r2SCAN meta-GGA predicts that LaYScGaC [Pmmm] (+1.6% biaxial strain in the (001) plane) has a theoretical Eg of 0.00 eV.

r2SCAN+U predicts that LaZnFeTiO6 [#7] has a valence-band separation Ev1 − Ev2 within the VBM spin channel of 0.22 eV.

DFT-LDA predicts that Sc4Pt2PdNi [R-3m] (at 12 GPa) has a theoretical Eg of 0.00 eV.

PET-OMat-S (machine-learned potential) gives Ta2Cr3Cu [#166] a formation energy from the elements of -0.01 eV/atom.

r2SCAN meta-GGA gives a neutral O monovacancy in alpha-tungsten trioxide [#129] (O-rich) a defect formation energy of 2.18 eV.

r2SCAN+rVV10 predicts that AgHgI [#6] has a nearest-neighbour bond length d(Ag–I) of 2.79 Å and a nearest-neighbour bond length d(Ag–Hg) of 2.92 Å.

r2SCAN meta-GGA predicts that 15R-silicon carbide has an a-axis thermal pressure coefficient at 300 K of 1.6 MPa/K, a temperature derivative of thermal pressure in the b direction at 300 K of 1.6 MPa/K and a thermal pressure coefficient along the c axis at 300 K of 1.6 MPa/K.

r2SCAN meta-GGA predicts that a self-trapped hole in CuNb3O8 [P21/c] has a stabilisation energy of the self-trapped state of 0.16 eV.